Computed values

According to r²SCAN, Pr3EuAl4O12 [C2] has a nearest neighbours (Al–O) of 1.89 Å, a nearest neighbours (Eu–O) of 2.37 Å and a nearest neighbours (Pr–O) of 2.41 Å.
According to r²SCAN, Sc2InAl5 [Amm2] has a nearest neighbours (Al–Al) of 2.79 Å, a nearest neighbours (In–Al) of 2.86 Å and a nearest neighbours (Sc–Al) of 2.89 Å.
According to r2SCAN+rVV10, TlCl4 [C2/m] has a nearest neighbours (Cl–Cl) of 1.99 Å and a nearest neighbours (Tl–Cl) of 2.60 Å.
According to r²SCAN, Rb2Ag(CO3)2 [C2/m] has a nearest neighbours (C–O) of 1.25 Å, a nearest neighbours (Ag–O) of 2.15 Å and a nearest neighbours (Rb–O) of 2.83 Å.
According to r²SCAN, La2MnRh3Ge4 [P-4m2] has a nearest neighbours (Rh–Ge) of 2.48 Å, a nearest neighbours (Mn–Ge) of 2.57 Å and a nearest neighbours (La–Ge) of 3.27 Å.
According to r²SCAN, Ta2V4Ge3N3 [C2/c] has a nearest neighbours (V–N) of 2.05 Å, a nearest neighbours (Ta–N) of 2.14 Å and a nearest neighbours (V–Ge) of 2.63 Å.
At the r²SCAN level, Ba2Au7Sb [P-4m2] shows a nearest neighbours (Au–Au) of 2.67 Å, a nearest neighbours (Au–Sb) of 2.83 Å and a nearest neighbours (Ba–Au) of 3.44 Å.
At the r2SCAN+rVV10 level, CsPu2Cl6 [C2/m] shows a nearest neighbours (Pu–Cl) of 2.78 Å and a nearest neighbours (Cs–Cl) of 3.42 Å.